Ba2LaAsO6 (Fm-3m)
functional: DFT (r2SCAN)
unit cell volume (40 atoms): 595.2 Å³
volume per atom: 14.88 Å³

PbO (Pnma)
functional: rVV10
unit cell volume: 155.9 Å³
number of atoms in the cell: 8

InP
functional: PET-OMATPES (a learned potential that was trained on r²SCAN), at its own relaxed structure and not DFT's
unit cell volume (8 atoms): 206.0 Å³

Sr2WO5 (P21/c)
functional: hybrid DFT (HSE06)
unit cell volume: 569.6 Å³
number of formula units Z: 4

WAu5 (P-62m)
functional: PET-OMat-S (machine-learned potential)
unit cell volume (6 atoms): 104.6 Å³

B33 ZrNi (Cmcm)
functional: DFT (r2SCAN)
unit cell volume (Z = 4): 132.3 Å³

CuPt-type InGaP2
functional: PET-MAD-S 1.6 (machine-learned potential)
unit cell volume (hexagonal axes): 275.5 Å³
number of atoms in the cell: 12
volume per atom: 22.96 Å³

alpha-Ga2O3
functional: DFT (PBE)
unit cell volume (hexagonal axes, 30 atoms): 301.4 Å³

TlGaSeTe (P63mc)
functional: r²SCAN+D3(BJ)
unit cell volume (Z = 2): 243.1 Å³

In2N (P-3m1)
functional: DFT (r2SCAN)
unit cell volume: 119.6 Å³
number of atoms in the cell: 6

PbZnBr2I2 (C2/m)
functional: MACE-MPA-0+D3(BJ) (machine-learned potential)
unit cell volume: 395.5 Å³
number of atoms in the cell: 12

La2IrO6 (P212121)
functional: DFT (r2SCAN)
unit cell volume: 532.8 Å³
number of formula units Z: 4
volume per atom: 14.80 Å³

CoAgSn2 (P-3m1)
functional: DFT (r2SCAN)
unit cell volume (Z = 1): 78.51 Å³
volume per atom: 19.63 Å³

Ba2ZrSnO6 (P4/mmm)
functional: DFT (r2SCAN)
unit cell volume (Z = 1): 144.8 Å³

SrCa5Ga4P8 (C2)
functional: DFT (r2SCAN)
unit cell volume: 821.6 Å³
number of atoms in the cell: 36

TiVMoCo (F-43m)
functional: SG4
unit cell volume: 212.3 Å³
number of atoms in the cell: 16
volume per atom: 13.27 Å³